DFT results

We ran r²SCAN+U on Th2S3-type titanium(III) oxide and found that its elastic constant (C44) is 162 GPa, its elastic constant (C55) is 130 GPa and its elastic constant (C66) is 123 GPa.

When an atomically thin sheet of SiP (silicon phosphide) (R3m, No. 160) (1 layer thick) is calculated with rVV10, the cleavage energy is 0.4 J/m2.

We ran r²SCAN+rVV10 on C₃₂H₃₀Cl₂N₆Pd (C2, No. 5) and found that its electron mass (at 9° from c) is 4.5 m_e, its electron mass (along b) is 12 m_e and its electron mass (at 9° from the normal to the bc plane) is 20 m_e.

When SnCdPb₂Te₄ (R3m, No. 160) (uniaxially strained by -1% along [0001]) is calculated with r2SCAN, the lowest optical phonon at the zone centre (negative if imaginary) is 30.83 cm⁻¹.

We ran r2SCAN on Ag₂Sc (I4/mmm, No. 139) and found that its plasma energy (a) is 4.6 eV and its plasma energy (c) is 4.2 eV.

When MoTa₃Rb₂O₁₂ (R3̄m, No. 166) is calculated with HSE06, the computed gap of one spin is 4.06 eV.

We ran r2SCAN on ZnP₂ (zinc diphosphide) (Pna2₁, No. 33) (remark: signs depend on the cell's orientation) and found that its piezoelectric stress coefficient (e15) is 0.02 C/m², its piezoelectric stress coefficient (e24) is -0.02 C/m², its piezoelectric stress coefficient (e31) is -0.07 C/m², its piezoelectric stress coefficient (e32) is -0.05 C/m² and its piezoelectric stress coefficient (e33) is 0.00 C/m².

We ran r²SCAN+rVV10 on C4H12AlF5N10 (Fdd2) and found that its nearest neighbours (N–H) is 1.02 Å, its nearest neighbours (C–N) is 1.31 Å, its nearest neighbours (H–F) is 1.61 Å and its nearest neighbours (Al–F) is 1.79 Å.

We ran HSE06 on CaFeO₃ (calcium ferrate(IV)) (P1̄, No. 2) and found that its computed least direct gap is 2.51 eV.

We ran r2SCAN on Au₂Ho (I4/mmm, No. 139) and found that its resistivity rise at 300 K is 0.34 % per K, its resistivity at 77 K is 2.1 μΩ cm, its resistivity of 8nm wire along best of three axes at 300 K is 22 μΩ cm, its current weighted mean free path at 300 K is 17 nm, its Drude lifetime at 300 K is 19 fs and its electronic thermal conductivity by Wiedemann Franz at 300 K is 74 W/(m K).

We ran r2SCAN on ScNaSi (P4/nmm, No. 129) and found that its shear modulus is 14 GPa and its Young's modulus is 37 GPa.

When a S vacancy in ordered SiSe₁.₅S₀.₅ (Cm, No. 8) is calculated with r²SCAN+rVV10 with HSE06 band edges, the emission width at 300 K (hole capture at charge -1) is 0.40 eV.